First-principles data

compound, symmetry, system, method, remark, result
InPtRhHf, "F-43m, cubic", -, HSE06, -, calculated bandgap energy 0.00 eV
amorphous Ge₀.₃S₀.₂₈Te₀.₂₆Se₀.₁₆, -, -, r2SCAN, a learned potential made the glass, dielectric constant κ (static) 10.872
MoW₂V, "P4/mmm, tetragonal", -, r2SCAN, -, calculated band gap with SOC 0.00 eV
K2AgNbTe4, Fddd, -, r²SCAN+rVV10, -, electric field gradient Vzz at Nb -1.96 ×10²¹ V/m²; EFG asymmetry parameter η at the Nb site 0.45; Nb NQCC (absolute value) 15.1 MHz; highest zero-field quadrupole resonance frequency of the Nb nuclei 2.48 MHz; electric field gradient Vzz at Te 13.8 ×10²¹ V/m²; EFG asymmetry parameter η at the Te site 0.41
K2ScAlO4, I-4, -, r²SCAN + spin-orbit coupling, -, valence-band spin splitting 0.00 meV; conduction-electron spin splitting 0.00 meV
AgSnSeS, P4mm, -, r²SCAN+rVV10, -, average Bader volume per Ag atom 19.6 Å³; average Bader volume per Sn atom 20.4 Å³; average Bader volume per Se atom 27.0 Å³; average Bader volume per S atom 24.6 Å³
C₁₁H₇BF₉N₃, "P2₁, monoclinic", -, r²SCAN+rVV10, -, electric field gradient Vzz at B -0.109 ×10²¹ V/m²; EFG asymmetry parameter η at the B site 0.79; B NQCC (absolute value) 0.107 MHz; highest zero-field quadrupole resonance frequency of the B nuclei 0.059 MHz
Ga₂CuRhLa, "P4/nmm, tetragonal", -, r2SCAN, -, ε2^inter(3 eV) 8.7; ε2^inter(5 eV) 6.5
Ho₃PrS₆, "P2₁/m, monoclinic", "vacancy on the Ho sublattice, Wyckoff position 2e at (0.44, 0.25, 0.33)", r²SCAN with HSE06 band edges, further charges may be stable, number of unpaired spins in the +2 charge state (4f electrons not counted) 1; number of unpaired spins in the +1 charge state (4f electrons not counted) 0.00; number of unpaired spins in the -1 charge state (4f electrons not counted) 0.00; number of unpaired spins in the -3 charge state (4f electrons not counted) 0.00
Zn₂AgMg₂, "C2/c, monoclinic", -, r2SCAN, -, energy width ΔE of the hyperbolic window 0.00 eV; mean interband ε″ (800–2500 nm) 51
Ni₉KGe₄, "I4/mcm, tetragonal", -, RPBE, on (110), potential of zero charge (RPBE) -1.23 V; electrochemical double layer capacitance per unit area at the RPBE level 14.3 μF/cm²
Ir₅Mn, "Cm, monoclinic", -, r2SCAN, -, density of states at the Fermi energy 0.95 per eV per atom
orthorhombic platinum tetrafluoride (100) with a tetragonal lanthanum oxyfluoride (001) overlayer, -, -, r²SCAN+rVV10, -, work per unit area to separate the interface into two free surfaces 1.52 J/m^2; shortest interfacial contact distance 1.97 angstrom; interface dipole (ID) -3.91 eV
InSbS₃, "Pnma, orthorhombic", "substitutional N impurity at the S site, 4c site (0.31, 0.25, 0.21), most favorable growth conditions for this defect", r²SCAN+rVV10 with HSE06 band edges, -, defect formation energy at mid-gap 2.42 eV
ordered Ge₀.₄₃₇₅Si₀.₅₆₂₅, "Pm, monoclinic", -, r2SCAN, -, averaged Ge self-IFC 201 N/m; averaged Si self-IFC 212 N/m
(103)-oriented AlZnBS₄ surface, "I-4, tetragonal", -, r2SCAN, -, specific surface energy 0.55 J/m^2